Q: What does optPBE-vdW give for KH4WNS4 (I-4) (remark: without LO-TO splitting)?
A: The highest-frequency Γ mode without LO–TO splitting is 3092 cm⁻¹.

Q: What does HSE06 give for Au2Ti (I4/mmm, No. 139) (remark: without LO-TO splitting)?
A: The highest-frequency Γ mode without LO–TO splitting is 222 cm⁻¹.